With r2SCAN, against HSE06's band edges, we obtain for interstitial Zn in Y2MoO6 (space group C2/c) a defect's deepest level, from the nearer band edge of 1.04 eV.
Calculations on the Cu interstitial (Cu(i)) in TaNbO5 (space group Pnma) with r2SCAN, against HSE06's band edges yield a defect's deepest level, from the nearer band edge of 1.56 eV.
With r2SCAN, against HSE06's band edges, we obtain for the Fe interstitial (Fe(i)) in La3InO6 (space group Cmc21) a defect's deepest level, from the nearer band edge of 2.06 eV.
With r2SCAN+rVV10, against HSE06's band edges, we obtain for Mg-site Li (LiMg) in AgMg2GaTe4 (space group I-42m) a defect's deepest level, from the nearer band edge of 0.29 eV and a dopant acceptor level above the valence-band top of 0.29 eV.
Calculations on the Mg interstitial (Mg(i)) in wolframite-type gallium orthotantalate with r2SCAN, against HSE06's band edges yield a defect's deepest level, from the nearer band edge of 0.73 eV.